At the r2SCAN + spin-orbit coupling level, Ba₃(BO₃)As in P6₃/mmc, hexagonal shows an undoped conductivity σ divided by scattering time τ at 900 K of 0.00021 ×10¹⁸ per Ω m s.

According to r2SCAN + spin-orbit coupling, LaP₂ (lanthanum diphosphide) in Cc, monoclinic (remark: The undoped crystal's own electrons and holes change the coefficient by 10 μV/K or more up to 10¹⁸ per cm³ at 600 K and up to 10¹⁹ at 900 K, and the second set's often at heavier doping and lower temperature too. Those values, of which some even have their sign reversed, hang on the gap, and on giving electrons and holes the same relaxation time. r2SCAN usually makes a gap too narrow. HSE06 gives these bands a gap of 1.02 eV) has a relaxation-time-normalized electrical conductivity of the undoped crystal along its most conductive axis at 600 K of 0.0038 ×10¹⁸ per Ω m s, a relaxation-time-normalized electrical conductivity of the undoped crystal along its most conductive axis at 900 K of 0.077 ×10¹⁸ per Ω m s, a relaxation-time-normalized conductivity at 600 K (undoped, second-highest principal value) of 0.0033 ×10¹⁸ per Ω m s, a relaxation-time-normalized conductivity at 900 K (undoped, second-highest principal value) of 0.069 ×10¹⁸ per Ω m s, an undoped σ/τ along the least conducting axis at 600 K of 0.0021 ×10¹⁸ per Ω m s and an undoped σ/τ along the least conducting axis at 900 K of 0.043 ×10¹⁸ per Ω m s.

At the HSE06 + spin-orbit coupling level, Sc2OSe2 in C2/m shows a relaxation-time-normalized electrical conductivity of the undoped crystal along its most conductive axis at 900 K of 5.8e-05 ×10¹⁸ per Ω m s, a relaxation-time-normalized conductivity at 900 K (undoped, second-highest principal value) of 4.1e-05 ×10¹⁸ per Ω m s and an undoped σ/τ along the least conducting axis at 900 K of 2.5e-05 ×10¹⁸ per Ω m s.

At the HSE06 + spin-orbit coupling level, CaAl₂C₂ in P3̄m1, trigonal shows an undoped conductivity σ divided by scattering time τ at 900 K of 0.00097 ×10¹⁸ per Ω m s.

At the HSE06 + spin-orbit coupling level, Ag₂HgGeS₄ in I4̄2m, tetragonal shows an undoped conductivity σ divided by scattering time τ at 900 K of 0.0042 ×10¹⁸ per Ω m s.

According to r2SCAN + spin-orbit coupling, NiHg₄ in Im3̄m, cubic (remark: The undoped crystal's own electrons and holes change the coefficient by 10 μV/K or more up to 10²¹ per cm³ at 300 K, up to 10²¹ at 600 K and up to 10²¹ at 900 K, and the second set's often at heavier doping and lower temperature too. Those values hang on the overlap, and on giving electrons and holes the same relaxation time) has an undoped conductivity σ divided by scattering time τ at 300 K of 260 ×10¹⁸ per Ω m s, an undoped conductivity σ divided by scattering time τ at 600 K of 250 ×10¹⁸ per Ω m s and an undoped conductivity σ divided by scattering time τ at 900 K of 250 ×10¹⁸ per Ω m s.

According to r2SCAN + spin-orbit coupling, AgPtF5 in C2/c (remark: The undoped crystal's own electrons and holes change the coefficient by 10 μV/K or more up to 10²⁰ per cm³ at 600 K and up to 10²¹ at 900 K, and the second set's often at heavier doping and lower temperature too. Those values, of which some even have their sign reversed, hang on the gap, and on giving electrons and holes the same relaxation time. r2SCAN usually makes a gap too narrow. HSE06 gives these bands a gap of 1.82 eV; The holes are so heavy that they may hop rather than move in bands, which the calculation assumes) has a relaxation-time-normalized electrical conductivity of the undoped crystal along its most conductive axis at 300 K of 0.00057 ×10¹⁸ per Ω m s, a relaxation-time-normalized electrical conductivity of the undoped crystal along its most conductive axis at 600 K of 0.27 ×10¹⁸ per Ω m s, a relaxation-time-normalized electrical conductivity of the undoped crystal along its most conductive axis at 900 K of 2.5 ×10¹⁸ per Ω m s, a relaxation-time-normalized conductivity at 300 K (undoped, second-highest principal value) of 0.00014 ×10¹⁸ per Ω m s, a relaxation-time-normalized conductivity at 600 K (undoped, second-highest principal value) of 0.035 ×10¹⁸ per Ω m s and a relaxation-time-normalized conductivity at 900 K (undoped, second-highest principal value) of 0.20 ×10¹⁸ per Ω m s.

At the r2SCAN + spin-orbit coupling level, Sb₂TeSe₂ in R3̄m, rhombohedral (remark: The undoped crystal's own electrons and holes change the coefficient by 10 μV/K or more up to 10¹⁹ per cm³ at 600 K and up to 10²⁰ at 900 K, and the second set's often at heavier doping and lower temperature too. Those values, of which some even have their sign reversed, hang on the gap, and on giving electrons and holes the same relaxation time. r2SCAN usually makes a gap too narrow. HSE06 gives these bands a gap of 0.50 eV) shows an undoped conductivity σ divided by scattering time τ at 300 K of 0.0011 ×10¹⁸ per Ω m s and an undoped conductivity σ divided by scattering time τ at 900 K of 1.2 ×10¹⁸ per Ω m s.